Computed values

[HSE06] Ti0.233Zr0.767S3 (space group P2_1/m), random alloy: gaps to the conduction edge at other points (near k = (0.22, 0, −0.02)) = 2.04 eV, gaps to the conduction edge at other points (zone-boundary point k = (0.5, 0, 0)) = 2.17 eV, gaps to the conduction edge at other points (zone-boundary point k = (0.5, 0, −0.5)) = 2.18 eV
[r2SCAN+rVV10] AgZnInTe3 (space group Cm): calculated least direct gap = 0.55 eV
[r2SCAN+rVV10] Y5Sb4Te (space group I4/m): bulk modulus = 67 GPa
[PBEsol] Hg2GePbP4 (space group I-4): shear modulus (Hill average) = 29.88 GPa, Young's modulus (Hill average) = 77.82 GPa, elastic constant C11 = 91.63 GPa, elastic constant C12 = 52.66 GPa, elastic constant C13 = 53.16 GPa, elastic constant C33 = 89.32 GPa
[r2SCAN+rVV10] NbFeS5 (space group P2_1/m), sheet, 2 ML (remark: doubtful: the cell isn't fully relaxed): cleavage energy = 0.34 J/m²
[r2SCAN with HSE06 band edges] B-Ta2O5 (space group C2/c), La on Ta's site: transition level above valence band (+2/0) = 1.15 eV, transition level below conduction band (+2/0) = 3.54 eV, transition level above valence band (0/-2) = 1.59 eV, transition level below conduction band (0/-2) = 3.10 eV
[r²SCAN] olivine-type CaYGaO4: distance to the next valence band = 0.00 eV
[r²SCAN] Hf3MnB7 (space group Cmcm): magnetisation = 0.18 T, spin polarisation at Fermi level = 20 %